## monoclinic Cu2GeS3 [Cc, No. 9]
HSE06 with spin–orbit coupling results
intrinsic thermopower along the most conductive direction at 600 K: -149 μV/K
intrinsic thermopower along the most conductive direction at 900 K: -83 μV/K
Seebeck coeff. (intrinsic, 2nd most conductive direction, 600 K): -772 μV/K
Seebeck coeff. (intrinsic, 2nd most conductive direction, 900 K): -381 μV/K
undoped Seebeck coefficient along the third-best conducting direction at 600 K: -692 μV/K
undoped Seebeck coefficient along the third-best conducting direction at 900 K: -331 μV/K

## chalcopyrite BeSiP2, Si self-interstitial
r²SCAN with HSE06 band edges results
remark: further charges may be stable
number of unpaired electrons per defect of charge +3: 1
number of unpaired electrons per defect of charge +2: 0.00
number of unpaired electrons per defect of charge 0: 0.00
number of unpaired electrons per defect of charge -2: 0.00

## Sc3VO6 [R-3]
r²SCAN+U results
remark: without LO-TO splitting
highest Γ-point phonon frequency: 697 cm^-1

## TiPaCr2O8 [I-4m2, No. 119]
r²SCAN+U results
Vzz at the Ti nucleus: 0.38 ×10²¹ V/m²
electric field gradient asymmetry η at the titanium nucleus: 0.00
absolute value of eQV_zz/h at the titanium nucleus: 2.24 MHz
highest zero-field quadrupole resonance frequency of the Ti nuclei: 0.480 MHz

## Al7Au2Sc3 [R-3m, No. 166]
r2SCAN meta-GGA results
theoretical band gap Eg: 0.0 eV

## VCeO3 [P2_1/c, No. 14]
r²SCAN+U results
theoretical direct gap Eg^dir: 0.80 eV

## Pd3Ca2 [R-3m, No. 166], spin-orbit: if heavy
r²SCAN with the coupling to phonons results
Sommerfeld coefficient γ (r2SCAN, SOC-corrected where applicable): 7.14 mJ/(mol K²)

## HgSn2PbTe4 [P2/m, No. 10], neutral Te on the Sn site (site 1 of 2), periodic cell with 32 atoms
r2SCAN meta-GGA results
electronic DOS in a window of about ±0.4 eV centered on the Fermi energy: 0.318 states/eV per atom

## zinc-blende GaAs, Ta incorporated on the Ga sublattice
DD-RSH-CAM results
(2+/+) level relative to the valence band maximum: 0.23 eV
(2+/+) level's depth below the conduction band minimum: 1.30 eV
(+/0) level relative to the valence band maximum: 0.61 eV
(+/0) level's depth below the conduction band minimum: 0.91 eV

## CrSc2MnO6 [P2_1/c, No. 14]
r²SCAN+U results
shear modulus μ: 91.9 GPa
elastic modulus: 236 GPa
Poisson ratio: 0.28
ρ: 4.72 g/cm³
bulk modulus: 167 GPa
AU: 0.68

## PtCa7Ge16O40 [Pm, No. 6]
r²SCANh results
theoretical energy gap including spin-orbit interaction: 2.29 eV
ρ: 5.45 g/cm³
energy above the convex hull of competing phases: 43 meV atom⁻¹

## AlPt2Ca2 [Immm, No. 71]
MN15-L results
electronic DOS in a window of about ±0.2 eV centered on the Fermi energy: 0.418 states/eV per atom

## TaAgSb2Te6 [P-1, No. 2]
r²SCAN+rVV10 results
ρ: 7.25 g/cm³
energy above the convex hull of competing phases: 47 meV atom⁻¹
cohesive energy Ec: 3.38 eV per atom
DOS at the Fermi level: 0.54 per eV per atom

## Pd2SrBa2 [P4/mbm, No. 127]
r2SCAN meta-GGA results
ε2^inter(0.5 eV): 40
ε2^inter(0.75 eV): 26
ε2^inter(1 eV): 25
ε2^inter(1.25 eV): 22
ε2^inter(1.5 eV): 16
ε2^inter(2 eV): 14

## C12H9N2O5PV [P2_1/m, No. 11]
r²SCAN+rVV10 results
minimum H–O interatomic distance: 0.99 Å
minimum H–C interatomic distance: 1.08 Å
minimum N–C interatomic distance: 1.32 Å
dNN(C–C): 1.36 Å
minimum P–O interatomic distance: 1.52 Å
minimum V–O interatomic distance: 1.62 Å

## TaScS4 [P2/m, No. 10]
r²SCAN with spin–orbit coupling results
remark: The undoped crystal's own electrons and holes change the coefficient by 10 μV/K or more up to 10¹⁸ per cm³ at 300 K, up to 10¹⁹ at 600 K and up to 10²⁰ at 900 K, and the second set's often at heavier doping and lower temperature too. Those values, of which some even have their sign reversed, hang on the gap, and on giving electrons and holes the same relaxation time. r2SCAN usually makes a gap too narrow. HSE06 gives these bands a gap of 0.70 eV
undoped Seebeck coefficient α at 300 K (scattering rate ∝ DOS): -306 μV/K
undoped Seebeck coefficient α at 600 K (scattering rate ∝ DOS): -120 μV/K
undoped Seebeck coefficient α at 900 K (scattering rate ∝ DOS): -86 μV/K